{"compound": "ordered HgS0.5Se0.5", "space_group": "I-42d, no. 122", "system": "keeping the Cd2SSe lattice", "method": "N12", "calculated Eg [eV]": 0.00}
{"compound": "RbCsAg4P2", "space_group": "I-4m2", "method": "HSE06", "calculated Eg [eV]": 1.57}
{"compound": "AgMoZr2", "space_group": "P4/mmm, no. 123", "method": "r2SCAN", "calculated Eg [eV]": 0.00}
{"compound": "Na2S2O8 (sodium peroxodisulfate)", "space_group": "P-1, no. 2", "method": "r2SCAN", "calculated Eg [eV]": 4.61}
{"compound": "UPaRb2Se6", "space_group": "Fm-3m, no. 225", "method": "r2SCAN+rVV10", "calculated Eg [eV]": 0.58}
{"compound": "ordered BeSn0.5Ge0.5As2", "space_group": "I-4, no. 82", "system": "under biaxial strain of -1% in the (001) plane", "method": "r2SCAN", "calculated Eg [eV]": 0.90}
{"compound": "Zn4PbS3Se2", "space_group": "I-4m2, no. 119", "method": "HSE06", "calculated Eg [eV]": 1.58}
{"compound": "AlAg2Li", "space_group": "Fm-3m, no. 225", "method": "r2SCAN", "calculated Eg [eV]": 0.00}
{"compound": "ordered Ca2Mg0.5Cd0.5PAs", "space_group": "Cm, no. 8", "system": "under biaxial strain of -0.5% in the (001) plane", "method": "r2SCANh", "calculated Eg [eV]": 2.19}
{"compound": "quadruple perovskite Mn4Cu3CaO12", "space_group": "Im-3, no. 204", "method": "r2SCAN+U", "calculated Eg [eV]": 0.08}
{"compound": "Nb2MoO8", "space_group": "Cmm2", "method": "N12-SX", "calculated Eg [eV]": 2.84}
{"compound": "Cd3S2Te", "space_group": "P-3m1, no. 164", "method": "HSE06", "calculated Eg [eV]": 0.00}